PBEsol gives TiAl4 (I4/mmm) a lowest optical-branch frequency at the BZ center (negative for an imaginary mode) of 88.44 cm⁻¹, a mean linear expansion coefficient α at 300 K of 14.37 ×10⁻⁶ K⁻¹, a Gruneisen gamma at 300 K of 1.746, an isobaric heat capacity at 300 K of 116.70 J/(mol K) and a S(298.15 K) of 127.50 J/(mol K).
PET-OMAD-S (machine-learned potential) gives HfLuB4 (Pmmm) a lowest optical-branch frequency at the BZ center (negative for an imaginary mode) of 142.8 cm⁻¹, a mean linear expansion coefficient α at 300 K of 10.30 ×10⁻⁶ K⁻¹, a Gruneisen gamma at 300 K of 2.645, an isobaric heat capacity at 300 K of 105.96 J/(mol K) and a S(298.15 K) of 99.42 J/(mol K).